Calculated properties

Mg₅(OH)₁₀·18H₂O (P1, no. 1); r2SCAN+rVV10; unit cell volume: 532.5 Å³; number of formula units Z: 1; volume per atom: 6.740 Å³
GaN (P6₃/mmc, no. 194); DFT-PBEsol; unit cell volume (Z = 2): 39.24 Å³
Ag₂InTe₃ (Cc, no. 9); DFT (r2SCAN); unit cell volume (Z = 4): 790.6 Å³
NaH₂I (P2₁/m, no. 11); r2SCAN+D3(BJ); unit cell volume: 184.3 Å³; number of atoms in the cell: 8
Pd₅ZnP (P4/mmm, no. 123); DFT (r2SCAN); unit cell volume: 103.0 Å³; number of atoms in the cell: 7
Mn6WCr (Amm2); DFT-PBEsol; unit cell volume: 182.6 Å³; number of atoms in the cell: 16
Ni₃Ag (Fm3̄m, no. 225); PET-OMat-S (machine-learned potential); unit cell volume (Z = 4): 200.2 Å³
Sr2PtGa (R3m); optB86b-vdW; unit cell volume (hexagonal axes, 12 atoms): 393.6 Å³